Calculated properties

formula & symmetry & method & calculated energy gap [eV] \\
\hline
CrO4Rh & Cmmm, no. 65 & HSE & 0.00 \\
K2Ca(SO4)2 & R-3m & HSE & 7.93 \\
ordered Cd0.75Zn0.25S & I-42m, no. 121 & DD-RSH-CAM with spin-orbit coupling & 2.93 \\
AlB2HN2O6Si2 & C2, no. 5 & r²SCAN & 4.17 \\
Rb2Mn2InCl7 & I4/mmm & HSE & 5.02 \\
LiYMgWN4 & Pna21 & r²SCAN & 3.38 \\
AlAuSe2 & C2/m, no. 12 & HSE & 1.95 \\
AsLa4Se3 & Cmmm, no. 65 & r²SCAN+rVV10 & 0.00 \\